| Formula | Space group | System | Functional | Remark | Result |
|---|---|---|---|---|---|
| Sc2C3N6 | No. 167 | zinc incorporated on the scandium sublattice (ZnSc) | r2SCAN with HSE06 band edges | further charges may be stable | emission FWHM at 300 K for electron capture in charge state 0 0.56 eV |
| ZrTl4S4 | No. 2 | - | r2SCAN+rVV10 | - | enthalpy of formation -0.9 eV/atom |